First-principles data

## Hf2FePdCu2Al2 (space group Pmm2), Ni substituting for Pd, 1 in 4
DFT-PBEsol results
density of states within about 0.4 eV of the Fermi energy: 0.549 states/eV per atom
total magnetic moment per cell: 0.000 μB
largest local magnetic moment (spin contribution): 1.317 μB

## NaLi2TiCl6 (space group P1)
DFT-HSE06 results
computed bandgap energy: 2.74 eV

## Zn4B6O13 (space group I-43m), O vacancy, site 24g at 0.14 0.14 0.42
r²SCAN with HSE06 band edges results
remark: further charges may be stable
300 K emission peak width (FWHM) for capture of a VBM hole by the 0 charge state: 0.94 eV

## BaAg3Bi2 (space group C2/m)
r²SCAN+rVV10 results
computed bandgap energy: 0.00 eV